Calculated properties

Compound & Symmetry & Theory & Result \\
\hline
TbPd2Ge2 & I4/mmm & DFT (r2SCAN) & field gradient Vzz (Pd) 1.84 ×10²¹ V/m²; field gradient's asymmetry (Pd) 0.00; quadrupole coupling size (Pd) 29.4 MHz; highest NQR line (Pd) 8.83 MHz; field gradient Vzz (Ge) 4.56 ×10²¹ V/m²; field gradient's asymmetry (Ge) 0.00 \\
Y2Hf2O7 pyrochlore & - & DFT (r2SCAN) & field gradient Vzz (Y) -10.1 ×10²¹ V/m²; field gradient's asymmetry (Y) 0.00; field gradient Vzz (Hf) 38.8 ×10²¹ V/m²; field gradient's asymmetry (Hf) 0.00; quadrupole coupling size (Hf) 3164 MHz; highest NQR line (Hf) 678 MHz \\
Ba2LuO3Br & P4/nmm & DFT (r2SCAN) & field gradient Vzz (Lu) 26.6 ×10²¹ V/m²; field gradient's asymmetry (Lu) 0.00; quadrupole coupling size (Lu) 2245 MHz; highest NQR line (Lu) 481 MHz; field gradient Vzz (Br) 3.54 ×10²¹ V/m²; field gradient's asymmetry (Br) 0.00 \\
FeCoPt & P63/mmc & DFT (r2SCAN) & field gradient Vzz (Fe) 5.53 ×10²¹ V/m²; field gradient's asymmetry (Fe) 0.00; field gradient Vzz (Co) 9.05 ×10²¹ V/m²; field gradient's asymmetry (Co) 0.00; quadrupole coupling size (Co) 91.9 MHz; highest NQR line (Co) 19.7 MHz \\